Calculated properties

1. TiNb<sub>2</sub>C<sub>2</sub> (R-3m, no. 166): DFT (r2SCAN) shear modulus 141 GPa, Young's modulus 352 GPa
2. Nb<sub>3</sub>C<sub>4</sub> (Immm, no. 71), on the lattice of Nb3B4: DFT (PBEsol) density of states within about 0.2 eV of the Fermi level 0.409 states/eV per atom, shear modulus (Hill average) 117.1 GPa, Young's modulus (Hill average) 307.4 GPa, Poisson's ratio (Hill average) 0.313, longitudinal speed of sound in a polycrystal 7.552 km/s, transverse speed of sound in a polycrystal 3.943 km/s